r2SCAN+U+rVV10 predicts that vivianite-type Co3(PO4)2·8H2O has a unit cell volume of 583.1 Å³ and a number of atoms in the cell of 74. TPSS gives MnTe [F-43m] (remark: not the ground state) a unit-cell volume (8 atoms) of 259.3 Å³. MACE-MPA-0 (machine-learned potential) gives In2AlP2As [#156] a cell volume (Z = 1) of 152.2 Å³. MACE-MPA-0 (machine-learned potential) predicts that Pb2HgSnSe4 [#10] has a unit cell volume of 222.7 Å³ and a number of atoms in the cell of 8. LDA predicts that MgY2S4 [#187] has a conventional cell volume (Z = 1) of 186.2 Å³. rev-vdW-DF2 predicts that AgAlP2SeS5 [P1] has a cell volume V of 207.0 Å³ and a number of formula units Z of 1. HSE predicts that CaSiF6 [#225] has a unit-cell volume of 491.3 Å³ and a number of formula units Z of 4. GGA-PBEsol gives NaAuI6 [#2] a cell volume (8 atoms) of 330.1 Å³ and a volume per atom of 41.26 Å³. r2SCAN+U+rVV10 gives TlCrBr3 [#221] a conventional cell volume of 140.7 Å³ and a number of atoms in the cell of 5. r²SCAN predicts that MgCo2Be8Si [#156] has a unit cell volume of 105.5 Å³ and a number of atoms in the cell of 12. LDA predicts that NaHgSbS4 [#82] has a conventional cell volume of 377.9 Å³ and a number of atoms in the cell of 14. MACE-MPA-0+D3(BJ) (machine-learned potential) predicts that CdCl2 [#72] has a unit-cell volume (Z = 4) of 333.9 Å³.